Simulation summary

Q: What does r²SCAN give for Al1 C1 Ti3 [No. 63]?
A: The DOS within ~0.4 eV of EF is 0.621 states/eV per atom.

Task: estimate the TPSS result for Al2 Co1 Cu1 Pt1 [No. 31] (superlattice period 2 + 2).
Answer: DOS within ~0.4 eV of EF 0.538 states/eV per atom

Q: What does WC give for Au8 In2 Pb1 Sb4 Sn1 [No. 65]?
A: The DOS within ~0.4 eV of EF is 0.436 states/eV per atom.

Task: estimate the SG4 result for Ba5 Ca1 Mg3 Sr3 [No. 35].
Answer: DOS within ~0.4 eV of EF 1.232 states/eV per atom and E_mix (ref. Ba2SrMg and Ca2SrMg, both P4/mmm) 4.117 meV atom⁻¹

Q: What does r²SCAN give for a neutral vacancy on the C sublattice (site 3 of 4) in C4 Ge7 Si3 [No. 8] (42-site supercell)?
A: The DOS within ~0.4 eV of EF is 0.221 states/eV per atom.

Task: estimate the rSCAN result for Ni2SnSb [Amm2].
Answer: DOS within ~0.4 eV of EF 0.470 states/eV per atom

Q: What does GGA-PBEsol give for Ge-site Pb (next to 2 Ge, 4 Mo and 5 Ti) in Ge5 Mo2 Ti4 [No. 15] (on 1 of 20 sublattice sites)?
A: The DOS within ~0.4 eV of EF is 0.633 states/eV per atom.

Task: estimate the r2SCAN-L result for Rh3 Ti4 [No. 148].
Answer: DOS within ~0.4 eV of EF 1.094 states/eV per atom

Q: What does HSE give for CoCu6Al7 [P2/m] (-0.75% biaxial strain in the (001) plane) (remark: doubtful: the k-mesh, or the interpolation on it, may be too coarse)?
A: The DOS within ~0.4 eV of EF is 0.180 states/eV per atom.

Task: estimate the HSE result for Zn-site Sn in Ag1 In1 Sc4 Zn2 [No. 166] (on 1 of 8 sublattice sites).
Answer: DOS within ~0.4 eV of EF 0.530 states/eV per atom

Task: estimate the HSE result for Sc-site Mo in rock salt ScSe (on 1 of 16 sublattice sites).
Answer: DOS within ~0.4 eV of EF 0.475 states/eV per atom

Task: estimate the v2-sregTM result for Co2 Ni7 Pt2 [No. 12].
Answer: DOS within ~0.4 eV of EF 1.159 states/eV per atom, spin polarization near EF -60.65 % and maximum local spin moment 1.817 μ_B

Task: estimate the r2SCAN+SOC result for Sn substituting for Zr (15-fold site) in Zr3IrN [Cmcm] (1 in 18).
Answer: DOS within ~0.4 eV of EF 0.547 states/eV per atom

Q: What does AM05 give for Cu1 Rh1 Zr4 [No. 65]?
A: The DOS within ~0.4 eV of EF is 0.695 states/eV per atom.

Q: What does vdW-DF-C09 give for a neutral Ta-on-W antisite in Zr2TaWC4 [P2/m] (32-atom cell)?
A: The DOS within ~0.4 eV of EF is 0.294 states/eV per atom.

Task: estimate the vdW-DF-cx result for Ag-site Cd in Ag2 Au1 Ca4 [No. 166] (on 1 of 8 sublattice sites).
Answer: DOS within ~0.4 eV of EF 0.694 states/eV per atom